Simulation summary

## WO2 in I41/amd
DFT (r2SCAN) results
unit cell volume: 129.9 Å³
number of formula units Z: 4